DFT results

[DFT-r2SCAN] FeIr₂ (P3̄m1): iron 3d density of states at the Fermi energy per eV per iron atom = 0.98, iridium 5d density of states at the Fermi energy per eV per iridium atom = 1.06
[DFT-r2SCAN] Y₄Ge₅Si₂ (P2/m): yttrium 4d density of states at the Fermi energy per eV per yttrium atom = 0.30, germanium 4s density of states at the Fermi energy per eV per germanium atom = 0.061, germanium 4p density of states at the Fermi energy per eV per germanium atom = 0.20, silicon 3p density of states at the Fermi energy per eV per silicon atom = 0.14
[DFT-r2SCAN] YCo₆Ga₆ (Immm): yttrium 4d density of states at the Fermi energy per eV per yttrium atom = 0.50, cobalt 3d density of states at the Fermi energy per eV per cobalt atom = 0.67, gallium 4s density of states at the Fermi energy per eV per gallium atom = 0.029, gallium 4p density of states at the Fermi energy per eV per gallium atom = 0.22
[DFT-r2SCAN] TmCuSi (P6₃/mmc): thulium 5d density of states at the Fermi energy per eV per thulium atom = 0.65, copper 3d density of states at the Fermi energy per eV per copper atom = 0.078, silicon 3p density of states at the Fermi energy per eV per silicon atom = 0.16
[DFT-r2SCAN] Mg₅AgIn₆ (Immm): silver 4d density of states at the Fermi energy per eV per silver atom = 0.056, indium 5s density of states at the Fermi energy per eV per indium atom = 0.10, indium 5p density of states at the Fermi energy per eV per indium atom = 0.42
[DFT-r2SCAN] CaAuIn3 (I4mm): calcium 3d density of states at the Fermi energy per eV per calcium atom = 0.22, gold 5d density of states at the Fermi energy per eV per gold atom = 0.054, indium 5s density of states at the Fermi energy per eV per indium atom = 0.039, indium 5p density of states at the Fermi energy per eV per indium atom = 0.30
[DFT-r2SCAN] NiAuAl (I4mm): nickel 3d density of states at the Fermi energy per eV per nickel atom = 0.50, gold 5d density of states at the Fermi energy per eV per gold atom = 0.079, aluminum 3p density of states at the Fermi energy per eV per aluminum atom = 0.25
[DFT-r2SCAN] Mg3PtBi (P21/m): platinum 5d density of states at the Fermi energy per eV per platinum atom = 0.14, bismuth 6s density of states at the Fermi energy per eV per bismuth atom = 0.025, bismuth 6p density of states at the Fermi energy per eV per bismuth atom = 0.24
[DFT-r2SCAN] ScNbP (Pnma): scandium 3d density of states at the Fermi energy per eV per scandium atom = 0.54, niobium 4d density of states at the Fermi energy per eV per niobium atom = 0.55, phosphorus 3p density of states at the Fermi energy per eV per phosphorus atom = 0.059
[DFT-r2SCAN] Sc₂MoNi₉ (P4/mmm): scandium 3d density of states at the Fermi energy per eV per scandium atom = 0.030, molybdenum 4d density of states at the Fermi energy per eV per molybdenum atom = 1.48, nickel 3d density of states at the Fermi energy per eV per nickel atom = 0.23
[DFT-r2SCAN] PrAgPb (P6₃mc): praseodymium 5d density of states at the Fermi energy per eV per praseodymium atom = 0.28, silver 4d density of states at the Fermi energy per eV per silver atom = 0.020, lead 6s density of states at the Fermi energy per eV per lead atom = 0.002, lead 6p density of states at the Fermi energy per eV per lead atom = 0.074
[DFT-r2SCAN] Rh₃Al (P6₃/mmc): rhodium 4d density of states at the Fermi energy per eV per rhodium atom = 0.73, aluminum 3p density of states at the Fermi energy per eV per aluminum atom = 0.12
[DFT-r2SCAN] NaLi₃Ru₂O₆ (C2/m): ruthenium 4d density of states at the Fermi energy per eV per ruthenium atom = 0.35, oxygen 2p density of states at the Fermi energy per eV per oxygen atom = 0.039
[DFT-r2SCAN] Hf₂V₂GeSi (P4mm): hafnium 5d density of states at the Fermi energy per eV per hafnium atom = 0.35, vanadium 3d density of states at the Fermi energy per eV per vanadium atom = 0.68, germanium 4s density of states at the Fermi energy per eV per germanium atom = 0.003, germanium 4p density of states at the Fermi energy per eV per germanium atom = 0.040, silicon 3p density of states at the Fermi energy per eV per silicon atom = 0.034
[DFT-r2SCAN] La₄NiSn₈ (Pmm2): lanthanum 5d density of states at the Fermi energy per eV per lanthanum atom = 0.44, lanthanum 4f density of states at the Fermi energy per eV per lanthanum atom = 0.061, nickel 3d density of states at the Fermi energy per eV per nickel atom = 0.35, tin 5s density of states at the Fermi energy per eV per tin atom = 0.022, tin 5p density of states at the Fermi energy per eV per tin atom = 0.27
[DFT-r2SCAN] SrPb3 (Pm-3m): strontium 4d density of states at the Fermi energy per eV per strontium atom = 0.20, lead 6s density of states at the Fermi energy per eV per lead atom = 0.021, lead 6p density of states at the Fermi energy per eV per lead atom = 0.23
[DFT-r2SCAN] MnCoRh₂ (P4/mmm): manganese 3d density of states at the Fermi energy per eV per manganese atom = 0.32, cobalt 3d density of states at the Fermi energy per eV per cobalt atom = 0.75, rhodium 4d density of states at the Fermi energy per eV per rhodium atom = 0.57
[DFT-r2SCAN] La₂NiIn (P4/mmm): lanthanum 5d density of states at the Fermi energy per eV per lanthanum atom = 0.72, lanthanum 4f density of states at the Fermi energy per eV per lanthanum atom = 0.097, nickel 3d density of states at the Fermi energy per eV per nickel atom = 0.34, indium 5s density of states at the Fermi energy per eV per indium atom = 0.048, indium 5p density of states at the Fermi energy per eV per indium atom = 0.45
[DFT-r2SCAN] Mn₃Fe (Immm): manganese 3d density of states at the Fermi energy per eV per manganese atom = 0.52, iron 3d density of states at the Fermi energy per eV per iron atom = 0.99
[DFT-r2SCAN] NbW₂MoB₄ (Amm2): niobium 4d density of states at the Fermi energy per eV per niobium atom = 0.44, tungsten 5d density of states at the Fermi energy per eV per tungsten atom = 0.55, molybdenum 4d density of states at the Fermi energy per eV per molybdenum atom = 0.79, boron 2p density of states at the Fermi energy per eV per boron atom = 0.074
[r²SCAN+rVV10] Rb₃Ce₂ZrS₆ (C2/m): cerium 5d density of states at the Fermi energy per eV per cerium atom = 0.28, cerium 4f density of states at the Fermi energy per eV per cerium atom = 0.26, zirconium 4d density of states at the Fermi energy per eV per zirconium atom = 1.65, sulfur 3p density of states at the Fermi energy per eV per sulfur atom = 0.046
[DFT-r2SCAN] MnZr₂TiS₆ (R3): manganese 3d density of states at the Fermi energy per eV per manganese atom = 0.099, zirconium 4d density of states at the Fermi energy per eV per zirconium atom = 0.22, titanium 3d density of states at the Fermi energy per eV per titanium atom = 1.05, sulfur 3p density of states at the Fermi energy per eV per sulfur atom = 0.037
[DFT-r2SCAN] CeCr2Si2C (P4/mmm): cerium 5d density of states at the Fermi energy per eV per cerium atom = 0.47, cerium 4f density of states at the Fermi energy per eV per cerium atom = 1.84, chromium 3d density of states at the Fermi energy per eV per chromium atom = 0.81, silicon 3p density of states at the Fermi energy per eV per silicon atom = 0.12, carbon 2p density of states at the Fermi energy per eV per carbon atom = 0.18
[DFT-r2SCAN] Ca₃ScHf₂As₆ (C2/m): calcium 3d density of states at the Fermi energy per eV per calcium atom = 0.094, scandium 3d density of states at the Fermi energy per eV per scandium atom = 0.11, hafnium 5d density of states at the Fermi energy per eV per hafnium atom = 0.11, arsenic 4s density of states at the Fermi energy per eV per arsenic atom = 0.003, arsenic 4p density of states at the Fermi energy per eV per arsenic atom = 0.30
[DFT-r2SCAN] Mg₂NiGe₂ (C2/m): nickel 3d density of states at the Fermi energy per eV per nickel atom = 0.41, germanium 4s density of states at the Fermi energy per eV per germanium atom = 0.032, germanium 4p density of states at the Fermi energy per eV per germanium atom = 0.39
[DFT-r2SCAN] MgRhSb (F4̄3m): rhodium 4d density of states at the Fermi energy per eV per rhodium atom = 0.70, antimony 5s density of states at the Fermi energy per eV per antimony atom = 0.049, antimony 5p density of states at the Fermi energy per eV per antimony atom = 0.68
[DFT-r2SCAN] Ti6FeZn5 (Immm): titanium 3d density of states at the Fermi energy per eV per titanium atom = 0.88, iron 3d density of states at the Fermi energy per eV per iron atom = 0.50, zinc 3d density of states at the Fermi energy per eV per zinc atom = 0.011
[DFT-r2SCAN] Sr₂Pd₅Sn₃ (Ibam): strontium 4d density of states at the Fermi energy per eV per strontium atom = 0.33, palladium 4d density of states at the Fermi energy per eV per palladium atom = 0.21, tin 5s density of states at the Fermi energy per eV per tin atom = 0.042, tin 5p density of states at the Fermi energy per eV per tin atom = 0.54
[DFT-r2SCAN] Sr₅Ga₂As (I4/mcm): strontium 4d density of states at the Fermi energy per eV per strontium atom = 0.35, gallium 4s density of states at the Fermi energy per eV per gallium atom = 0.011, gallium 4p density of states at the Fermi energy per eV per gallium atom = 0.59, arsenic 4s density of states at the Fermi energy per eV per arsenic atom = 0.003, arsenic 4p density of states at the Fermi energy per eV per arsenic atom = 0.046
[r²SCAN+rVV10] SrCaNi₃ (P3m1): strontium 4d density of states at the Fermi energy per eV per strontium atom = 0.34, calcium 3d density of states at the Fermi energy per eV per calcium atom = 0.21, nickel 3d density of states at the Fermi energy per eV per nickel atom = 0.72
[DFT-r2SCAN] VCr₂Co₅ (I4/mmm): vanadium 3d density of states at the Fermi energy per eV per vanadium atom = 0.30, chromium 3d density of states at the Fermi energy per eV per chromium atom = 0.46, cobalt 3d density of states at the Fermi energy per eV per cobalt atom = 0.63
[DFT-r2SCAN] LaMg₃Ag (Pnma): lanthanum 5d density of states at the Fermi energy per eV per lanthanum atom = 1.49, lanthanum 4f density of states at the Fermi energy per eV per lanthanum atom = 0.12, silver 4d density of states at the Fermi energy per eV per silver atom = 0.035